Calculated properties

Task: estimate the DFT-HSE06 result for tetragonal Au<sub>2</sub>CuSbS<sub>4</sub> [I-42m] (same cell size and shape as Ag<sub>2</sub>CuSbS<sub>4</sub>).
Answer: electronic density of states near the Fermi level (within about 0.2 eV) 0.027 states/eV per atom